Simulation summary

Formula	Space group	Case	Functional	E_ad of CO on a metal(loid) cation [eV]
monoclinic SrMoO₃ (strontium molybdate(IV))	C2/m	(021) facet	r²SCAN+U	-0.98